orthorhombic ScInN₂ (space group Pmmn) was studied in PBEsol, where its volume of the conventional unit cell equals 94.94 Å³ and its number of formula units Z equals 2.
orthorhombic NbCd (space group Pmma) was studied in r2SCAN, where its volume of the conventional unit cell equals 76.29 Å³ and its number of atoms in the cell equals 4.
Within r2SCAN, hexagonal Ca₆FeN₅ (space group P6₃/mcm) is found to have a volume of the conventional unit cell of 407.0 Å³ and a number of atoms in the cell of 24.
Within PET-OMat-S (machine-learned potential), cubic Ga₄Sb₃As (space group P4̄3m) is found to have a volume of the conventional unit cell of 227.3 Å³, a number of formula units Z of 1 and a volume per atom of 28.41 Å³.
tetragonal CaPd₃B (space group P4mm) was studied in AM05, where its volume of the conventional unit cell (5 atoms) equals 76.03 Å³ and its volume per atom equals 15.21 Å³.
rhombohedral Rb₃La₃NpSe₈ (space group R3̄m) was studied in r2SCAN+rVV10, where its volume of the conventional unit cell (hexagonal axes) equals 1584 Å³, its number of formula units Z equals 3 and its volume per atom equals 35.21 Å³.
rhombohedral Ag₃CoF₆ (space group R3̄) was studied in PBE+U, where its volume of the conventional unit cell (hexagonal axes, 60 atoms) equals 945.6 Å³.
Within r2SCAN, Zr5SiSb3 (space group P63/mcm) is found to have a volume of the conventional unit cell of 377.5 Å³, a number of atoms in the cell of 18 and a volume per atom of 20.97 Å³.
orthorhombic GaVO₄ (space group Cmcm) was studied in HSE06, where its volume of the conventional unit cell equals 276.5 Å³ and its number of atoms in the cell equals 24.
triclinic TaAs₂ (space group P1̄) was studied in HSE06, where its volume of the conventional unit cell equals 106.9 Å³ and its number of formula units Z equals 2.
tetragonal Na₂HgO₂ (space group I4/mmm) was studied in rev-vdW-DF2, where its volume of the conventional unit cell (Z = 2) equals 155.7 Å³ and its volume per atom equals 15.57 Å³.
Sc2SnSiO7 (space group Cm) was studied in PBE, where its volume of the conventional unit cell (Z = 2) equals 292.7 Å³.
Within PBEsol, Cs2CdPbO4 (space group P2/m) is found to have a volume of the conventional unit cell (Z = 1) of 141.0 Å³.
Within r2SCAN, LuInGa2O6 (space group Cm) is found to have a volume of the conventional unit cell of 252.8 Å³ and a number of formula units Z of 2.
Within r2SCAN+rVV10, rhombohedral SnSe (space group R3m) is found to have a volume of the conventional unit cell (hexagonal axes) of 162.1 Å³ and a number of atoms in the cell of 6.
Within HSE06, hexagonal RbSnBi (space group P6₃mc) is found to have a volume of the conventional unit cell (Z = 2) of 247.7 Å³ and a volume per atom of 41.29 Å³.
cubic MnCo₇ (space group Im3̄m) was studied in HSE06, where its volume of the conventional unit cell (16 atoms) equals 191.4 Å³.
Within PBEsol, TaNbO4 (space group Cmmm) is found to have a volume of the conventional unit cell (12 atoms) of 140.1 Å³.
Within mBEEF, rhombohedral Ta₂InC (space group R3m) is found to have a volume of the conventional unit cell (hexagonal axes, Z = 3) of 182.2 Å³.
Within r2SCAN+rVV10, PbSnCl6 (space group R-3) is found to have a volume of the conventional unit cell (hexagonal axes) of 652.1 Å³ and a number of formula units Z of 3.
rhombohedral ordered K₀.₅Na₀.₅O₃At (space group R3) was studied in PET-MAD-S 1.6 (machine-learned potential), where its volume of the conventional unit cell (hexagonal axes) equals 496.9 Å³ and its number of atoms in the cell equals 30.
Within PET-OMat-S (machine-learned potential), ThCr2Si2-type LaCo₂P₂ (space group I4/mmm) is found to have a volume of the conventional unit cell of 159.5 Å³ and a number of atoms in the cell of 10.
Within r2SCAN+D3(BJ)-ATM, CuAu-type CuInS₂ is found to have a volume of the conventional unit cell (Z = 1) of 83.87 Å³ and a volume per atom of 20.97 Å³.
Within r2SCAN, Sr2ScMg3Sn4 (space group P-4m2) is found to have a volume of the conventional unit cell (10 atoms) of 284.8 Å³.